Calculated properties

compound  symmetry  theory  γ [mJ/(mol K²)]
In2TeMoO8  Cmmm  PBEsol+DMFT  13.31
Rh3Co4Ni  Pmm2  PBEsol+DMFT  107.04